Computed values

amorphous Hf62Si38 oxynitride with 11% N
functional: r2SCAN+rVV10
remark: a learned potential made the glass
density: 6.79 g/cm³

In2NbO3 (P21/c, No. 14)
functional: DFT (r2SCAN)
density: 6.18 g/cm³
cohesive energy: 5.21 eV/atom
states at Fermi level: 0.16 per eV per atom

amorphous Si24.7Sr8.8Al3.3O63.2
functional: a learned potential
density: 2.867 g/cm³
number density: 67.242 atoms/nm³
mean coordination of the cations: 4.695

PrSeBr (P21/c)
functional: r2SCAN+rVV10
density: 5.33 g/cm³
energy above competing phases: 20 meV/atom

Cd5Se4S (P3m1, No. 156)
functional: r2SCAN+rVV10
density: 5.45 g/cm³
energy above competing phases: 5 meV/atom
cohesive energy: 2.79 eV/atom

Co3WN5 (P3m1, No. 156)
functional: DFT (r2SCAN)
density: 8.14 g/cm³
cohesive energy: 5.15 eV/atom
states at Fermi level: 0.206 per eV per atom

Zn2V3O8 (R-3m, No. 166)
functional: r2SCAN+U
density: 4.84 g/cm³
energy above competing phases: 68 meV/atom

HfTi4MoN6 (P4/mmm, No. 123)
functional: DFT (r2SCAN)
density: 7.607 g/cm³
mean distance to the nearest neighbour: 2.097 Å
lattice constant a: 3.051 Å
lattice constant c: 12.90 Å
mean distance from the Mo site to its 6 nearest neighbours: 2.156 Å

Ho2CrO2S4 (P21/c, No. 14)
functional: r2SCAN+rVV10
density: 6.21 g/cm³
energy above competing phases: 61 meV/atom
states at Fermi level: 0.07 per eV per atom

SrMgMo4O14 (P-1, No. 2)
functional: DFT (r2SCAN)
density: 3.87 g/cm³
energy above competing phases: 48 meV/atom
cohesive energy: 5.65 eV/atom

amorphous titanium-magnesium-zirconium-nitrogen (30 at.% Ti, 28 at.% Mg, 23 at.% Zr and 19 at.% N)
functional: DFT (r2SCAN)
remark: a learned potential made the glass
density: 4.216 g/cm³
mean coordination: 11.183
mean bond length: 2.910 Å
formation energy: -0.501 eV/atom

amorphous molybdenum-silicon-boron-nitrogen (58 at.% Mo, 12 at.% Si, 6 at.% B and 24 at.% N)
functional: DFT (r2SCAN)
remark: a learned potential made the glass
density: 8.15 g/cm³

calcite CaCO3
functional: r2SCAN+rVV10
density: 2.75 g/cm³
energy above competing phases: 9 meV/atom
cohesive energy: 6.17 eV/atom
measured: density = 2.71 g/cm³ (calcite, 298 K), cohesive energy = 2850 kJ/mol (standard enthalpy of atomization)

KPtAg (Imma)
functional: r2SCAN+rVV10
density: 9.14 g/cm³
energy above competing phases: 9 meV/atom
cohesive energy: 3.54 eV/atom
states at Fermi level: 0.20 per eV per atom

ErYAl2O6 (Pmc21, No. 26)
functional: DFT (r2SCAN)
density: 6.69 g/cm³
energy above competing phases: 1 meV/atom

LaPtO4 (P-1, No. 2)
functional: DFT (PBEsol)
density: 7.822 g/cm³
mean distance to the nearest neighbour: 1.847 Å
lattice constant a: 3.986 Å
lattice constant b: 4.100 Å
lattice constant c: 5.923 Å
mean distance from the Pt site to its 4 nearest neighbours: 1.941 Å

Sr2HfS4 (Pbam, No. 55)
functional: r2SCAN+rVV10
density: 4.64 g/cm³
energy above competing phases: 31 meV/atom
cohesive energy: 5.46 eV/atom

Ruddlesden–Popper Sr3Ir2O7 (I4/mmm, No. 139)
functional: DFT (r2SCAN)
density: 7.94 g/cm³

SrLaFeTaO6 (Pc, No. 7)
functional: r2SCAN+U
density: 7.14 g/cm³
energy above competing phases: -3 meV/atom

CuCd2GaSe2S2 (Cm, No. 8)
functional: r2SCAN+rVV10
density: 5.23 g/cm³
energy above competing phases: 124 meV/atom
cohesive energy: 3.27 eV/atom

amorphous Si29.4Al4.8O65.9
functional: a learned potential
density: 2.229 g/cm³
number density: 66.889 atoms/nm³
mean coordination of the cations: 4.002

amorphous Si69Y31 oxynitride with 20% N
functional: r2SCAN+rVV10
remark: a learned potential made the glass
density: 3.49 g/cm³

amorphous Ge28As18Si11Se43
functional: a learned potential
density: 4.210 g/cm³
number density: 35.779 atoms/nm³
mean coordination: 2.964

amorphous silicon-tellurium (44 at.% Si and 56 at.% Te)
functional: r2SCAN+rVV10
remark: a learned potential made the glass
density: 4.15 g/cm³